Calculated properties

hexagonal CaZnGe [P63/mmc], valence-band holes / HSE06 + spin-orbit coupling / thermoelectric power at 600 K and a carrier density of 1e+18 cm⁻³: -32 μV/K / thermoelectric power at 600 K and a carrier density of 1e+19 cm⁻³: -26 μV/K / thermoelectric power at 600 K and a carrier density of 1e+20 cm⁻³: 27 μV/K
SrCaAgBi [F-43m], holes / r2SCAN + spin-orbit coupling (remark: The undoped crystal's own electrons and holes change the coefficient by 10 μV/K or more up to 10¹⁹ per cm³ at 300 K, up to 10²⁰ at 600 K and up to 10²⁰ at 900 K, and the second set's often at heavier doping and lower temperature too. Those values, of which some even have their sign reversed, hang on the gap, and on giving electrons and holes the same relaxation time. r2SCAN usually makes a gap too narrow. HSE06 gives these bands a gap of 0.05 eV) / thermoelectric power at 600 K and a carrier density of 1e+18 cm⁻³: -46 μV/K / thermoelectric power at 600 K and a carrier density of 1e+19 cm⁻³: -26 μV/K / thermoelectric power at 600 K and a carrier density of 1e+20 cm⁻³: 108 μV/K / thermoelectric power at 600 K and a carrier density of 1e+21 cm⁻³: 66 μV/K
Li6TeO6 [R-3], holes / HSE06 + spin-orbit coupling / thermoelectric power at 600 K and a carrier density of 1e+18 cm⁻³: 854 μV/K / thermoelectric power at 600 K and a carrier density of 1e+19 cm⁻³: 656 μV/K / thermoelectric power at 600 K and a carrier density of 1e+20 cm⁻³: 457 μV/K / thermoelectric power at 600 K and a carrier density of 1e+21 cm⁻³: 256 μV/K
(NH4)2NaInF6 [Fm-3m], electrons / HSE06 + spin-orbit coupling / thermoelectric power at 600 K and a carrier density of 1e+18 cm⁻³: -507 μV/K / thermoelectric power at 600 K and a carrier density of 1e+19 cm⁻³: -311 μV/K / thermoelectric power at 600 K and a carrier density of 1e+20 cm⁻³: -134 μV/K
orthorhombic BaCaZnTe3 [Cmcm], electron carriers / HSE06 + spin-orbit coupling / thermoelectric power at 600 K and a carrier density of 1e+18 cm⁻³: -477 μV/K / thermoelectric power at 600 K and a carrier density of 1e+19 cm⁻³: -283 μV/K / thermoelectric power at 600 K and a carrier density of 1e+20 cm⁻³: -117 μV/K
triclinic Ba2Zn7F18 [P-1], electron carriers / HSE06 + spin-orbit coupling / thermoelectric power at 600 K and a carrier density of 1e+18 cm⁻³: -492 μV/K / thermoelectric power at 600 K and a carrier density of 1e+19 cm⁻³: -296 μV/K / thermoelectric power at 600 K and a carrier density of 1e+20 cm⁻³: -122 μV/K
cubic Mg6HfO8 [Fm-3m], valence-band holes / HSE06 + spin-orbit coupling / thermoelectric power at 600 K and a carrier density of 1e+18 cm⁻³: 831 μV/K / thermoelectric power at 600 K and a carrier density of 1e+19 cm⁻³: 633 μV/K / thermoelectric power at 600 K and a carrier density of 1e+20 cm⁻³: 434 μV/K / thermoelectric power at 600 K and a carrier density of 1e+21 cm⁻³: 235 μV/K
SrHfO3 [Pnma], holes / r2SCAN + spin-orbit coupling / thermoelectric power at 600 K and a carrier density of 1e+18 cm⁻³: 861 μV/K / thermoelectric power at 600 K and a carrier density of 1e+19 cm⁻³: 663 μV/K / thermoelectric power at 600 K and a carrier density of 1e+20 cm⁻³: 465 μV/K / thermoelectric power at 600 K and a carrier density of 1e+21 cm⁻³: 270 μV/K
SrCa3O4 [Pm-3m], electrons / HSE06 + spin-orbit coupling / thermoelectric power at 600 K and a carrier density of 1e+18 cm⁻³: -616 μV/K / thermoelectric power at 600 K and a carrier density of 1e+19 cm⁻³: -418 μV/K / thermoelectric power at 600 K and a carrier density of 1e+20 cm⁻³: -226 μV/K / thermoelectric power at 600 K and a carrier density of 1e+21 cm⁻³: -74 μV/K